Simulation summary

We ran r2SCAN+rVV10 on Tl2ReBr6 [Fm-3m, cubic] and found that its nearest neighbours (Re–Br) is 2.51 Å and its nearest neighbours (Tl–Br) is 3.62 Å.